DFT-r2SCAN gives Ni₂CuAl₄ [R3̄m, No. 166] a conventional cell volume (hexagonal axes) of 311.2 Å³ and a number of formula units Z of 3.

rMS-RPBEl predicts that Mg₄ZnSn [P4/mmm, No. 123] has a unit cell volume of 148.8 Å³ and a number of atoms in the cell of 6.

SevenNet-l3i5 (machine-learned potential) predicts that Mn₂CoInN [P4/mmm, No. 123] has a unit cell volume (5 atoms) of 59.74 Å³ and a volume per atom of 11.95 Å³.

DFT-PBEsol predicts that HoAu3 [Pmmn] has a volume of the conventional unit cell (Z = 2) of 151.0 Å³ and a volume per atom of 18.88 Å³.

PET-OMAD-S (machine-learned potential) gives fluorite-type SnO₂ [Fm3̄m, No. 225] a cell volume V of 131.4 Å³ and a number of atoms in the cell of 12.

vdW-DF-C09 gives CaCdZnS₃ [P3m1, No. 156] a unit cell volume of 149.0 Å³, a number of formula units Z of 1 and a volume per atom of 24.83 Å³.

PBE0 predicts that RhGa3 [P42/mnm] has a volume of the unit cell (Z = 4) of 275.4 Å³.

DFT-r2SCAN gives Lu₃Ru₂ [P6₃/m, No. 176] a volume of the unit cell (Z = 2) of 219.9 Å³ and a volume per atom of 21.99 Å³.

EAM (force field) gives Co₃PdNi₂ [P3m1, No. 156] a unit cell volume (6 atoms) of 71.03 Å³ and a volume per atom of 11.84 Å³.

rVV10 gives S [Cmme, No. 67] (remark: doubtful: it relaxed to a cell whose proportions differ from the given one's by over 8%) a unit cell volume (8 atoms) of 195.8 Å³ and a volume per atom of 24.48 Å³.

DFT-r2SCAN gives MoB₂O₆ [P1, No. 1] a unit cell volume (18 atoms) of 218.3 Å³ and a volume per atom of 12.13 Å³.

DFT-r2SCAN gives CsTa₈B₂Te₈ [P422, No. 89] a unit cell volume (19 atoms) of 516.0 Å³ and a volume per atom of 27.16 Å³.

DFT-PBEsol predicts that Fe₂CoNi [Fm3̄m, No. 225] has a unit-cell volume of 177.8 Å³ and a number of formula units Z of 4.

DFT-PBEsol gives Sc₂Sb₂Se₃Te₃ [Pm, No. 6] (remark: doubtful: the cells may differ in a second way, such as a distortion that only some of them made, so their differences needn't come from the stated change) a volume of the unit cell of 274.3 Å³ and a number of formula units Z of 1.

LAK gives rocksalt KCl a volume of the unit cell of 241.0 Å³ and a number of atoms in the cell of 8.

DFT-HSE06 predicts that NbAgRu [P6₃/mmc, No. 194] has a unit cell volume (Z = 2) of 96.19 Å³.